Calculated properties

When ZrNb₂WO₄(AsO₄)₄ in P4, tetragonal is calculated with r²SCAN+rVV10, the effective electron mass mn* in the direction of lowest mass is 1.58 m_e, the m*e along the heaviest axis is 10 m_e, the energy of the next band above the CBM at the same k-point, relative to the CBM is 0.63 eV, the smallest vertical gap to the next band up among states near the conduction band edge is 0.51 eV, the energy of the lowest opposite-spin conduction state above the conduction band minimum is 0.00 eV and the minimum eigenvalue of the hole effective-mass tensor is 0.21 m_e.